Simulation summary

At the r²SCAN+SOC level, Ag5Al (space group P4/mmm, no. 123) shows a unit cell volume (Z = 1) of 101.3 Å³. At the BEEF-vdW level, tetragonal LaOCl (space group P4/nmm, no. 129) shows a unit cell volume (6 atoms) of 121.1 Å³ and a volume per atom of 20.18 Å³. According to PBEsol+D3(BJ), BS (space group P-3m1) has a unit cell volume of 52.38 Å³ and a number of atoms in the cell of 4. At the optB88-vdW level, Ga2AlP2As (space group I-4m2) shows a unit cell volume of 260.2 Å³ and a number of atoms in the cell of 12. At the r2SCAN level, Ba2MnBi2 (space group Ibam) shows a unit cell volume of 772.2 Å³, a number of formula units Z of 4 and a volume per atom of 38.61 Å³. At the PET-OMat-S (machine-learned potential) level, In2NiAu3Sn3 (space group P3m1, no. 156) shows a unit cell volume of 211.3 Å³ and a number of atoms in the cell of 9. According to r²SCAN+rVV10, HgIn (space group P-3m1) has a unit cell volume of 150.8 Å³ and a number of formula units Z of 3. At the r²SCAN+D3(BJ)-ATM level, Sr6S5Se (space group C2/m, no. 12) shows a unit cell volume (Z = 2) of 665.6 Å³. At the PBEsol level, NbRu5Al4 (space group P4/mmm) shows a unit cell volume (10 atoms) of 137.1 Å³ and a volume per atom of 13.71 Å³. At the r2SCAN level, RbScGeBr5Cl (space group P1, no. 1) shows a unit cell volume of 321.0 Å³, a number of atoms in the cell of 9 and a volume per atom of 35.67 Å³. At the r²SCAN+U level, LiUGeO5 (space group C2/c, no. 15) shows a unit cell volume (32 atoms) of 441.9 Å³. According to PBEsol, ZnBeSe2 (space group I-42d, no. 122) has a unit cell volume (Z = 4) of 311.3 Å³.